{"formula": "Ti2AgSe4", "sg": "P2/m, #10", "xc": "r²SCAN", "energy above the hull (EAH) [meV per atom]": 44, "atomisation energy per atom [eV per atom]": 4.26, "DOS(EF) [per eV per atom]": 0.49, "unenhanced Sommerfeld coefficient γ [mJ/(mol K²)]": 8.12, "volumetric mass density [g/cm^3]": 5.62}
{"formula": "ordered Zr0.5Ti0.5Pd7", "sg": "P4/mmm, #123", "xc": "r²SCAN", "energy above the hull (EAH) [meV per atom]": 34, "atomisation energy per atom [eV per atom]": 4.64, "DOS(EF) [per eV per atom]": 0.86, "unenhanced Sommerfeld coefficient γ [mJ/(mol K²)]": 16.32, "volumetric mass density [g/cm^3]": 11.12}
{"formula": "AlBiAg2S4", "sg": "Pmn21, #31", "xc": "r²SCAN", "constant-volume heat capacity at 50 K [J/(mol K)]": 72.8, "constant-volume heat capacity at 100 K [J/(mol K)]": 120.8, "constant-volume heat capacity at 200 K [J/(mol K)]": 166.4, "constant-volume heat capacity at 298 K [J/(mol K)]": 182.4, "constant-volume heat capacity at 600 K [J/(mol K)]": 195.2, "constant-volume heat capacity at 1000 K [J/(mol K)]": 197.6}
{"formula": "a-Si0.94B0.06OxNy (N/(N+O) = 0.82)", "xc": "r²SCAN+rVV10", "remark": "a learned potential made the glass", "vibrational entropy at 300 K [k_B per atom]": 1.21, "ZPE [meV per atom]": 112}
{"formula": "ZrU3K4Se8", "sg": "R-3m, #166", "xc": "r²SCAN+rVV10", "energy above the hull (EAH) [meV per atom]": 19, "atomisation energy per atom [eV per atom]": 4.68, "DOS(EF) [per eV per atom]": 0.33, "unenhanced Sommerfeld coefficient γ [mJ/(mol K²)]": 12.3, "volumetric mass density [g/cm^3]": 5.74, "ΔEf with SOC [eV per atom]": -1.585}
{"formula": "MgZnTe2", "sg": "Pna21", "xc": "r²SCAN+rVV10", "vibrational entropy at 50 K [J/(mol K)]": 27.2, "vibrational entropy at 100 K [J/(mol K)]": 65.2, "vibrational entropy at 200 K [J/(mol K)]": 121.2, "vibrational entropy at 298 K [J/(mol K)]": 158.0, "vibrational entropy at 600 K [J/(mol K)]": 226.0, "vibrational entropy at 1000 K [J/(mol K)]": 276.4}
{"formula": "Ti5Te(100) slab", "sg": "Cmmm, #65", "case": "8.1 Å film", "xc": "PBEsol+DMFT", "electronic specific heat coefficient [mJ/(mol K²)]": 26.412}
{"formula": "RhFeBaP2", "sg": "I-4m2, #119", "xc": "r²SCAN", "energy above the hull (EAH) [meV per atom]": 19, "atomisation energy per atom [eV per atom]": 4.72, "DOS(EF) [per eV per atom]": 0.75, "unenhanced Sommerfeld coefficient γ [mJ/(mol K²)]": 8.85, "volumetric mass density [g/cm^3]": 6.06}
{"formula": "Rh4Fe", "sg": "R-3m", "case": "at 8 GPa", "xc": "PBEsol+DMFT", "electronic specific heat coefficient [mJ/(mol K²)]": 39.280}
{"formula": "Al4Cr", "sg": "I4/m, #87", "xc": "PBEsol+DMFT", "electronic specific heat coefficient [mJ/(mol K²)]": 13.585}
{"formula": "LaSbP2", "sg": "Cm, #8", "xc": "r²SCAN", "energy above the hull (EAH) [meV per atom]": 86, "atomisation energy per atom [eV per atom]": 4.18, "DOS(EF) [per eV per atom]": 0.01, "unenhanced Sommerfeld coefficient γ [mJ/(mol K²)]": 0.08, "volumetric mass density [g/cm^3]": 5.41, "ΔEf with SOC [eV per atom]": -0.868}
{"formula": "Rh8V", "sg": "I4/mmm, #139", "xc": "r²SCAN", "energy above the hull (EAH) [meV per atom]": 3, "atomisation energy per atom [eV per atom]": 5.55, "DOS(EF) [per eV per atom]": 0.94, "unenhanced Sommerfeld coefficient γ [mJ/(mol K²)]": 19.89, "volumetric mass density [g/cm^3]": 11.85}
{"formula": "RhMo4B4", "sg": "C2/m, #12", "xc": "PET-MAD, harmonic, at constant volume, on a structure that the potential relaxed and DFT didn't", "constant-volume heat capacity CV at 298 K (MLIP, harmonic approximation) [J/(mol K)]": 174.6}
{"formula": "Zn3Ir", "sg": "I4/mmm, #139", "xc": "r²SCAN", "energy above the hull (EAH) [meV per atom]": 13, "atomisation energy per atom [eV per atom]": 3.15, "DOS(EF) [per eV per atom]": 0.31, "unenhanced Sommerfeld coefficient γ [mJ/(mol K²)]": 2.88, "volumetric mass density [g/cm^3]": 11.87, "ΔEf with SOC [eV per atom]": -0.251}
{"formula": "RaLiPo2", "sg": "P4/nmm, #129", "xc": "r²SCAN+rVV10", "energy above the hull (EAH) [meV per atom]": 23, "atomisation energy per atom [eV per atom]": 3.28, "DOS(EF) [per eV per atom]": 0.12, "unenhanced Sommerfeld coefficient γ [mJ/(mol K²)]": 1.12, "volumetric mass density [g/cm^3]": 7.61, "ΔEf with SOC [eV per atom]": -1.162}
{"formula": "In2MgSc5", "sg": "Amm2, #38", "xc": "r²SCAN", "energy above the hull (EAH) [meV per atom]": 29, "atomisation energy per atom [eV per atom]": 3.67, "DOS(EF) [per eV per atom]": 0.75, "unenhanced Sommerfeld coefficient γ [mJ/(mol K²)]": 14.16, "volumetric mass density [g/cm^3]": 4.34}